[HISS] rhombohedral Pt2PdSi4 in R-3m: computed band gap = 0.00 eV
[r2SCAN+U] NaLi2CoF6 in P1: antiferromagnetic transition temperature = 1.3 K, magnetic ordering temperature in the mean-field approximation = 1.8 K, Curie–Weiss temperature = -0.72 K, magnon bandwidth = 0.33 meV, spin-wave velocity v_sw (maximum) = 0.13 km/s, magnon velocity (minimum) = 0.06 km/s
[r2SCAN+rVV10] BaLaYSnOS in P4/mmm: mean atomic volume = 26.9 Å3/atom
[PBEsol] tetragonal ThRh4B4 in P42/nmc, substitutional Gd on the Th site (Gd_{Th}), 1 out of 4: unit cell dimension a = 5.322 Å, unit-cell parameter c = 7.468 Å, average nearest-neighbor distance at the 24-coordinate dopant site = 3.074 Å, relative change in mean atomic volume = -0.706 %
[r2SCAN+U, scaled to measurement] orthorhombic Mg2CdS3 in Fdd2: Mn²⁺ emission energy (r2SCAN+U) = 2.31 eV
[r2SCAN] trigonal ordered Mg0.125Zn0.875O in P3m1 (remark: signs depend on the cell's orientation): ionic part of the EO coefficient r33 = -0.04 pm/V, ionic part of the EO coefficient r13 = -0.37 pm/V, ionic part of the EO coefficient r51 = -0.10 pm/V, ionic part of the EO coefficient r22 = -0.12 pm/V
[r2SCAN+rVV10] 2H-niobium diselenide: modulus of rigidity = 27.1 GPa, E-modulus = 67.7 GPa, Poisson coefficient = 0.25, crystal density = 6.22 g/cm3, K = 34.4 GPa, universal elastic anisotropy index = 3.5; vs experimental value: density = 6.3 g/cm³ (2H), bulk modulus = 41 GPa
[HISS] stannite copper cadmium germanium selenide in I-42m, substitutional Cl on the Se site (Cl_{Se}), 1 out of 16: computed energy gap between occupied and unoccupied states = 0.793 eV, net μ_spin per cell = 1 Bohr magnetons, highest spin magnetic moment among all atomic sites = 0.221 Bohr magnetons
[r2SCAN] hexagonal Mg6ZnAl in P-6m2: average Bader charge of Mg = 1.24 e, average Bader charge of Al = -3.96 e
[HSE06] monoclinic IGZO (InGaZnO4) in P2/m, vacancy–Hf defect pair (V_{O}–Hf_{In}), compositionally ordered alloy (remark: shallow levels aren't counted): highest thermodynamically stable charge state = 3 e, lowest stable charge state = 1 e
[HSE06] (100)-oriented orthorhombic Cu2ZnSiTe2Se2 surface in Fmm2, half a layer of Cu termination above Se, from the bulk band edges: surface IP = 5.39 eV
[r2SCAN+rVV10] cubic LaMg2(100)/cubic TiN(100) interface: ideal work of separation (W_sep) = 1.70 J m⁻², closest atomic contact across the interface = 2.12 Å, work function of LaMg2 minus that of TiN = 0.797 eV
[r2SCAN+rVV10+SOC] Ag2CO3 in P21/m, +2.25% shear strain between [001] and [010]: total energy per atom referenced to zero strain = 0.536 meV atom⁻¹, shear component of the stress tensor = 0.632 GPa
[r2SCAN] non-crystalline Ge0.37Te0.17Se0.46 (remark: a learned potential made the glass): static relative permittivity = 14.223
[r2SCAN] hexagonal Y2VB6 in P6/mmm: optical dielectric constant (real part, 633 nm) = 5.7, imaginary permittivity ε″ at 633 nm = 17
[r2SCAN] triclinic SrMg2(AsO4)2 in P-1, temp. 600 K: a-axis lattice thermal conductivity of a single 100 nm grain = 1.8 W/m-K, lattice thermal conductivity along the b axis within a single 100 nm grain = 1.3 W/m-K, lattice thermal conductivity along the c axis within a single 100 nm grain = 1.4 W/m-K
[r2SCAN] ordered Hf0.5Zr0.5O2 in P21/c: α_h = 3.44, E_bind of the hole polaron = 299 meV, polaron effective mass m_p* (holes) = 4.2 mₑ, average ħω_LO = 83 meV
[r2SCAN] GdCu in Pm-3m, (100) surface, ending in half a plane of Cu over Gd: work function Φ = 3.86 eV
[r2SCAN] ErRu2Ge2 in I4/mmm: per-axis rms displacement of Er atoms from equilibrium at 298 K = 0.094 Å, per-axis rms displacement of Ru atoms from equilibrium at 298 K = 0.068 Å, per-axis rms displacement of Ge atoms from equilibrium at 298 K = 0.071 Å
[HSE06] monoclinic C13H14BrNO in P21: computed band gap = 4.33 eV
[r2SCAN+U] monoclinic CuMgMn3O8 in C2/m: d_NN(Mn–O) = 1.89 Å, d_NN(Cu–O) = 1.99 Å, d_NN(Mg–O) = 2.04 Å
[r2SCAN] MnIrZnGa in F-43m: free-carrier plasma energy without interband screening = 6.20 eV, lowest plasmon frequency = 18.87 eV, Q_LSP (−ε′/ε″) at 633 nm = 0.01, solar-weighted absorptance of an optically thick sample = 42 %, luminous transmittance of a 10 nm thick film = 35 %, mean interband ε″ (800–2500 nm) = 15
[r2SCAN] triclinic gadolinium pyrogermanate (Gd2Ge2O7) in P1: bulk modulus B = 121 GPa
[r2SCAN] tetragonal LaNi2AsP in P4/nmm: ε_2 at 3 eV excluding the intraband (Drude) term = 10, ε_2 at 5 eV excluding the intraband (Drude) term = 8.3
[r2SCAN] orthorhombic Al2SeO6 in Pnnm: per-axis rms displacement of Al atoms from equilibrium at 298 K = 0.057 Å, per-axis rms displacement of Se atoms from equilibrium at 298 K = 0.048 Å, per-axis rms displacement of O atoms from equilibrium at 298 K = 0.062 Å
[r2SCAN] Au2SnAs in R-3m: principal EFG component V_zz at the Sn site = -0.34 ×10²¹ V/m², asymmetry parameter η of the Sn EFG tensor = 0.00, principal EFG component V_zz at the As site = -0.01 ×10²¹ V/m²
[r2SCAN] tetragonal Ti3Pt4Bi2Sb2 in I-42m, temp. 600 K: a-axis lattice thermal conductivity of a single 100 nm grain = 2.7 W/m-K, lattice thermal conductivity along the b axis within a single 100 nm grain = 2.7 W/m-K, lattice thermal conductivity along the c axis within a single 100 nm grain = 2.4 W/m-K
[r2SCAN+rVV10, against HSE06's band edges] triclinic ZrNb2Cl6 in P-1, H interstitial (H_{i}): defect donor level below the conduction band edge = 0.90 eV, acceptor charge transition level referenced to the VBM = 1.34 eV, deepest defect level measured from the nearest band edge = 0.53 eV, ΔE_form(H_i, q = +1) at the VBM = 0.21 eV
[HSE06] trigonal Sr3Nb2VO9 in P-3m1: computed smallest direct band-gap energy E_g,dir = 1.26 eV
[r2SCAN+U] λ-manganese dioxide: electron band mass = 1.10 mₑ
[r2SCAN] monoclinic Ag4SF3 in P2/c: average Bader charge of Ag = 0.71 e, average Bader charge of S = -0.55 e, average Bader charge of F = -0.76 e
[r2SCAN] rhombohedral Co3RhPt2 in R32: modulus of rigidity = 102 GPa, E-modulus = 268 GPa